Q: What does r2SCAN+rVV10 give for the 119Sn Mössbauer resonance in monoclinic Y6SnAs2Te3 (C2/m, no. 12)?
A: The Sn Mössbauer isomer shift with respect to CaSnO3 or SnO2 is 1.88 mm/s, the Mössbauer quadrupole splitting of tin is -0.11 mm/s, the tin electric field gradient (Vzz) is 1.32 ×10²¹ V/m² and the EFG asymmetry parameter η at the Sn site is 0.11.

Task: estimate the r2SCAN result for orthorhombic ZnScRhO4 (Imma, no. 74).
Answer: bandgap temperature coefficient dE_g/dT at 300 K -0.40 meV/K, zero-point renormalization of the band gap -290 meV, Eg(300 K) − Eg(static lattice) -344 meV, band gap shift ΔEg at 300 K relative to 0 K -54 meV and average high-frequency dielectric constant ε∞ 5.40

Task: estimate the r2SCAN+rVV10 result for amorphous Ta58Ga19Ti16Nb7 oxide (remark: a learned potential made the glass).
Answer: k_min(300 K) in the Cahill-Pohl model 0.84 W/mK, Cahill-Pohl minimum thermal conductivity at high temperature 0.92 W/mK, longitudinal acoustic velocity 4.41 km s⁻¹ and shear wave speed 2.42 km s⁻¹

Task: estimate the r2SCAN+rVV10 result for tetragonal BaPtAgBi2 (P4/nmm, no. 129).
Answer: Im ε_inter at ħω = 3 eV 13 and Im ε_inter at ħω = 5 eV 7.9

Task: estimate the r2SCAN+rVV10 result for orthorhombic C4H9Br2NO2 (P212121, no. 19).
Answer: electron effective mass along a 3.8 mₑ and electron effective mass along the b axis 6.8 mₑ

Task: estimate the r2SCAN result for tetragonal ScTaNbO6 (P42nm, no. 102).
Answer: ab-plane hole mass 26 mₑ and effective mass of holes in the c direction 3.1 mₑ

Q: What does r2SCAN give for monoclinic RbKPdTeO5 (P21/m, no. 11)?
A: The net spin moment is 0.00 μB/atom.

Task: estimate the PET-OMAD-S+D3(BJ) (machine-learned potential) result for rhombohedral Cd2Hg3S2Te3 (R3m, no. 160).
Answer: average volume per atom 29.4 Å3/atom

Task: estimate the DD-RSH-CAM result for a missing selenium atom (v(Se)) in orthorhombic SrIn2Se4 (Fddd, no. 70) (Wyckoff position 32h (0.0, 0.09, 0.5)) (remark: further charges may be stable).
Answer: transition level (0/2+) above Ev 1.57 eV, transition level (0/2+) below Ec 1.45 eV, acceptor level (−/0) above Ev 2.84 eV and acceptor level (−/0) below Ec 0.18 eV

Task: estimate the r2SCAN result for orthorhombic Hf5MnCo6 (Immm, no. 71).
Answer: net spin moment 0.76 μB/atom

Task: estimate the PBEsol+DMFT at 600 K with a fixed double counting, paramagnetic result for orthorhombic Ti3SnN (Cmcm, no. 63).
Answer: DMFT spectral gap in the paramagnetic state 0.0 eV, effective mass enhancement from dynamical mean-field theory 1.23, DMFT Sommerfeld coefficient per mole of formula units 9.8 mJ/(mol K²), highest DMFT-calculated instantaneous local moment along the quantization axis 1.60 Bohr magnetons and largest long-lived local moment along one axis in paramagnetic DMFT 0.17 Bohr magnetons

Task: estimate the r2SCAN+rVV10 result for Li15Mg9Pd11AgSn12 (P3m1).
Answer: net spin moment 0.00 μB/atom